Computed values

When Zr₄GeN₂S [P-6m2] is calculated with r²SCAN, the energy above the convex hull is 116 meV/atom, the cohesive energy of the solid is 6.44 eV/atom, the density of states at the Fermi level is 0.52 per eV per atom, the bare electronic specific heat coefficient γ is 9.92 mJ/(mol K²) and the ρ_calc is 6.69 g cm⁻³.